First-principles data

Crystal, Symmetry, System, Functional, Remark, Result
CuAs2, "P2_1/c, #14", (100) face, r²SCAN, -, E_vac − E_VBM 4.35 eV
Pm2RhSi3, "P6/mmm, #191", (20-21) face, r²SCAN, -, surface energy per unit area 1.30 J/m2
TaNbNiAl, "F-43m, #216", lattice fixed to that of TaMoNiAl, r²SCAN, -, elastic constant C44 35.65 GPa; maximum local spin moment 0.001 μB; Voigt-Reuss-Hill Poisson ratio ν_VRH 0.419; longitudinal wave velocity of the polycrystalline aggregate 4.898 km s⁻¹; polycrystalline shear wave velocity 1.826 km s⁻¹; elastic Debye temperature θ_D 252.0 K
CuAuSe2, "C2/m, #12", -, r2SCAN+rVV10, -, small-sphere absorption in water over the 400–700 nm range 26 μm²/μm³; small-sphere absorption in water over the 700–1350 nm range 3.4 μm²/μm³
BaPdF5, "C2/c, #15", -, r²SCAN, -, maximum spin moment within an atomic sphere 0.45 μB; avg. spin splitting (VBM − 1 eV to VBM) 0.021 eV; average spin splitting in the lowest 1 eV of unoccupied states 0.007 eV; relative energy of the lowest-lying non-altermagnetic spin structure (lowest altermagnet taken as zero) 0.0 meV per magnetic atom
CaCuSb, "P6_3/mmc, #194", -, r²SCAN, -, lightness in the CIE L*a*b* color space 79; redness (a*) -1; b* 1; chroma (C*_ab) 2
MgZn3O4, Cm, -, r²SCAN, -, electronic dielectric constant 3.81; lattice contribution to the permittivity ε_latt 4.20; refractive index 1.95; Δn 0.017; below-bandgap Fresnel reflectance 0.104; electronic polarizability volume 10.9 Å³ per formula unit
M-YTaO4, C2/c, at 600 K, r²SCAN, -, frequency at 50% cumulative lattice thermal conductivity 75 cm^-1; frequency at 90% cumulative lattice thermal conductivity 392 cm^-1
GaN/a-Ta0.9In0.1O2.4 interface, -, -, r2SCAN with hybrid band edges, a learned potential made the glass, E_v(GaN) - E_v(Ta0.9In0.1O2.4) 1.043 eV
chalcopyrite AgInTe2, -, "+2.25% strain along [110], no Poisson relaxation", PET-MAD-S 1.6 (machine-learned potential), -, lowest q = 0 optical phonon frequency ν_opt (minus sign if imaginary) 30.72 cm^-1
BaPdPtAl, "R3m, #160", -, r²SCAN, -, spectral width of the hyperbolic regime 0.00 eV; average imaginary part of the interband relative permittivity (800–2500 nm) 32
Sn4TeSe2S, "P2/m, #10", n-type conduction, HSE06 + spin-orbit coupling, -, (S²σ/τ)_max at T = 300 K 5.9 ×10¹⁰ W/(m K² s); (S²σ/τ)_max at T = 600 K 24 ×10¹⁰ W/(m K² s); (S²σ/τ)_max at T = 900 K 53 ×10¹⁰ W/(m K² s)
YAlIrO6, "P-31c, #163", -, r²SCAN, -, E_above_hull 18 meV/atom; energy of cohesion 5.87 eV atom⁻¹; D_calc 6.35 g/cc; formation energy E_f calculated with spin–orbit coupling (SOC) -2.340 eV atom⁻¹; cohesion energy calculated with SO coupling 5.80 eV atom⁻¹
non-crystalline Ta0.69Al0.26Ga0.05Ox, -, -, r2SCAN+rVV10, a learned potential made the glass, material density 6.59 g/cc
Ti2CN, "R-3m, #166", -, r²SCAN, -, reflectance at 450 nm 35 %; reflectance at 550 nm 29 %; reflectance at 633 nm 28 %; reflectance at 650 nm 28 %
Fm-3m NdSe(100) on Fm-3m AcH2(111), -, -, r2SCAN+rVV10, -, interfacial work of separation 0.894 J/m2; minimum atom–atom distance between film and substrate 2.43 Å; work function difference (NdSe minus AcH2) 0.216 eV